DFT results

Crystal  Space group  Case  Method  Median MFP of heat-carrying phonons [nm]  Median velocity of the phonons responsible for heat conduction [km/s]  Median lifetime of the phonons responsible for heat conduction [ps]
RbTbCdTe3  Cmcm  at 300 K  r²SCAN+rVV10  15  1.3  10
LaBS₃  Pna2₁  absolute temperature 300 K  r2SCAN  29  2.5  9.6
Bi₃FeO₇  P2₁  absolute temperature 600 K  r²SCAN+U  13  2.0  5.9
L21 Ru₂CrGe  -  absolute temperature 300 K  r2SCAN  28  2.4  11
Sr2TeF2  I4/mmm  at 600 K  r2SCAN  6.6  2.2  3.0
RhAsS  P2₁3  absolute temperature 300 K  r2SCAN  140  3.4  34
Mg6SeS5  C2/m  at 600 K  r2SCAN  20  3.9  4.4
V2Si2O7  P-1  at 600 K  r²SCAN+U  9.6  4.0  2.1